Formula  Symmetry  Case  Theory  Minimum optical phonon frequency ω_min at the Γ point (imaginary modes negative) [cm-1]
AgIrLa2  R3m  -  PET-OMat-S (machine-learned potential)  66.32
Y2Se3  Fddd  constrained to the Y2S3 lattice  HSE06  44.13